{"formula": "LiIn(IO3)4", "sg": "P-1", "xc": "r²SCAN+rVV10", "magnitude of the In quadrupole coupling constant [MHz]": 98.2, "highest In NQR frequency [MHz]": 15.3}